Simulation summary

| Formula | Symmetry | Functional | Result |
|---|---|---|---|
| lanthanum scandium aluminum oxide La₂ScAl₃O₉ | No. 164 | DFT-PBE | cell volume V 159.6 Å³; number of atoms in the cell 15 |
| PdCoGeSi | No. 31 | DFT-PBEsol | volume of the unit cell 108.8 Å³; number of atoms in the cell 8 |
| cubic Li3Bi | Fm-3m | DFT-PBE | unit cell volume 304.7 Å³; number of atoms in the cell 16; volume per atom 19.05 Å³ |
| Ga₂InBP₄ | No. 156 | MACE-MPA-0 (machine-learned potential) | cell volume (Z = 1) 160.4 Å³ |